{"compound": "α-BeCl2", "space_group": "Ibam", "method": "r2SCAN+D3(BJ)", "unit cell volume [Å³]": 262.3, "number of atoms in the cell": 12}
{"compound": "Zr10SiAsSb6", "space_group": "P-31m, no. 162", "method": "MACE-MPA-0 (machine-learned potential)", "unit cell volume [Å³]": 381.6, "number of atoms in the cell": 18}
{"compound": "cadmium zinc telluride CdZn2Te3", "space_group": "P6_3mc, no. 186", "method": "PBE", "cell volume V [Å³]": 383.9, "number of formula units Z": 2, "volume per atom [Å³]": 31.99}
{"compound": "Ta", "space_group": "Fm-3m, no. 225", "method": "r2SCAN", "conventional cell volume (4 atoms) [Å³]": 74.87, "volume per atom [Å³]": 18.72}
{"compound": "Ge7Si5", "space_group": "C2, no. 5", "method": "r2SCAN", "unit cell volume (24 atoms) [Å³]": 517.6}
{"compound": "rock salt MgSe", "space_group": "Fm-3m, no. 225", "method": "r2SCAN", "conventional cell volume (8 atoms) [Å³]": 163.1, "volume per atom [Å³]": 20.39}
{"compound": "beryllium gallium rhenium oxide BeGaReO6", "space_group": "P2_1, no. 4", "method": "r2SCAN+rVV10", "volume of the conventional unit cell [Å³]": 237.8, "number of atoms in the cell": 18}
{"compound": "In3B2P2As3", "space_group": "R3m, no. 160", "method": "MACE-MPA-0 (machine-learned potential)", "volume of the unit cell (hexagonal axes, Z = 3) [Å³]": 666.5, "volume per atom [Å³]": 22.22}
{"compound": "Y-Ag-Ga compound Y3Ag2Ga", "space_group": "P4/mmm, no. 123", "method": "r2SCAN", "unit cell volume (Z = 1) [Å³]": 140.8, "volume per atom [Å³]": 23.46}
{"compound": "CdPb4STe4", "space_group": "R-3m, no. 166", "method": "MACE-MPA-0 (machine-learned potential)", "unit-cell volume (hexagonal axes) [Å³]": 969.8, "number of atoms in the cell": 30}
{"compound": "Zr2GeTe", "space_group": "P6_3/mmc, no. 194", "method": "r2SCAN", "cell volume V (Z = 2) [Å³]": 181.5, "volume per atom [Å³]": 22.69}
{"compound": "MgLaAg", "space_group": "P-62m", "method": "PET-OMat-S (machine-learned potential)", "volume of the conventional unit cell (Z = 3) [Å³]": 238.0}
{"compound": "Cd2Hg4Se3S3", "space_group": "P1", "method": "r2SCAN", "conventional cell volume (Z = 1) [Å³]": 331.4}
{"compound": "lanthanum rhodium platinum silicide LaRhPtSi2", "space_group": "P4/nmm, no. 129", "method": "vdW-DF2", "volume of the conventional unit cell [Å³]": 195.4, "number of atoms in the cell": 10}
{"compound": "PdNaPCl6", "space_group": "P1, no. 1", "method": "r2SCAN+rVV10", "cell volume (Z = 1) [Å³]": 230.1}
{"compound": "hafnium vanadium nickel silicide HfV2NiSi4", "space_group": "Pm, no. 6", "method": "PBEsol", "cell volume V (8 atoms) [Å³]": 108.5}
{"compound": "calcium zirconium phosphide CaZrP2", "space_group": "R-3m, no. 166", "method": "HSE06", "unit cell volume (hexagonal axes, Z = 3) [Å³]": 253.8}
{"compound": "LaOs3Si2", "space_group": "P6/mmm", "method": "r2SCAN", "cell volume V [Å³]": 101.6, "number of atoms in the cell": 6}
{"compound": "RuMo3CN3", "space_group": "Pm, no. 6", "method": "PBEsol", "cell volume (Z = 1) [Å³]": 80.08, "volume per atom [Å³]": 10.01}
{"compound": "K3Pt4Au2", "space_group": "Imma", "method": "r2SCAN", "unit-cell volume (36 atoms) [Å³]": 730.8}
{"compound": "Ca5IrZn4", "space_group": "P-1", "method": "r2SCAN", "unit cell volume (Z = 2) [Å³]": 508.2, "volume per atom [Å³]": 25.41}
{"compound": "C6H2O2Cl4", "space_group": "P2_1/c, no. 14", "method": "r2SCAN+D4", "unit cell volume [Å³]": 404.0, "number of atoms in the cell": 28, "volume per atom [Å³]": 14.43}
{"compound": "potassium aluminum fluoride K2AlF5", "space_group": "P4/mmm, no. 123", "method": "r2SCAN+rVV10", "cell volume V [Å³]": 125.2, "number of formula units Z": 1}
{"compound": "rubidium silver chloride Rb2Ag3Cl5", "space_group": "C2/m, no. 12", "method": "r2SCAN+rVV10", "unit cell volume [Å³]": 515.0, "number of atoms in the cell": 20}